compound	symmetry	case	functional	calculated E_g (direct) [eV]	experiment
CsH (10-10)	P63/mmc	film 7.4 angstroms in thickness	DFT (PBEsol)	1.616	CsH (Fm-3m): band gap = 4.4 eV (at zero pressure)
InAlS3	R3c	-	B3LYP	3.001	-